Calculated properties

Q: What does PET-OMat-S+D3(BJ) (machine-learned potential) give for Zn2As2O7 (space group C2/m)?
A: The cell volume (Z = 2) is 268.1 Å³.

Task: estimate the SevenNet-0 (machine-learned potential) result for cubic FeMn2As (space group F-43m).
Answer: unit cell volume 185.4 Å³ and number of formula units Z 4

Task: estimate the HSE06+D3(BJ) result for tetragonal Ta3ZrSi4Te4 (space group I4mm).
Answer: unit cell volume (Z = 2) 473.1 Å³

Q: What does HSE06 give for trigonal SrNa2Se2 (space group P-3m1)?
A: The unit cell volume is 138.9 Å³, the number of formula units Z is 1 and the volume per atom is 27.78 Å³.

Task: estimate the r²SCAN+U result for SnV3O9 (space group Cc).
Answer: volume of the conventional unit cell (Z = 4) 840.8 Å³ and volume per atom 16.17 Å³

Task: estimate the r2SCAN result for orthorhombic AlRh6Ti5 (space group Immm).
Answer: unit-cell volume 347.5 Å³ and number of atoms in the cell 24

Q: What does r2SCAN give for trigonal Y2CsSi2Te2 (space group P-3m1)?
A: The unit-cell volume (7 atoms) is 207.0 Å³.

Q: What does r2SCAN give for LaNi4P3 (space group P4/mmm)?
A: The unit cell volume (8 atoms) is 116.8 Å³ and the volume per atom is 14.60 Å³.

Task: estimate the PBEsol result for monoclinic Sn6Au3NiPd2 (space group C2/m).
Answer: unit cell volume (Z = 2) 488.3 Å³

Q: What does r2SCAN give for orthorhombic Ga4Sr3 (space group Immm)?
A: The unit cell volume is 403.8 Å³ and the number of formula units Z is 2.

Task: estimate the MS0 result for monoclinic TaO2 (space group P21/c).
Answer: cell volume V 139.7 Å³, number of atoms in the cell 12 and volume per atom 11.64 Å³

Task: estimate the r2SCAN result for tetragonal NpLa3O4Cl4 (space group P4mm).
Answer: unit-cell volume (12 atoms) 232.2 Å³

Task: estimate the PBEsol result for orthorhombic GaY3Se6 (space group Cmc21).
Answer: volume of the unit cell (40 atoms) 1006 Å³

Task: estimate the r2SCAN result for rhombohedral YLaH4 (space group R-3m).
Answer: volume of the conventional unit cell (hexagonal axes) 241.2 Å³ and number of formula units Z 3

Task: estimate the HSE06 result for CuIn8Ga7Al16O48 (space group P2).
Answer: volume of the unit cell 927.2 Å³ and number of atoms in the cell 80

Q: What does SevenNet-l3i5+D3(BJ) (machine-learned potential) give for Tl2TeSeO6F2 (space group Pm)?
A: The volume of the conventional unit cell is 202.4 Å³, the number of atoms in the cell is 12 and the volume per atom is 16.87 Å³.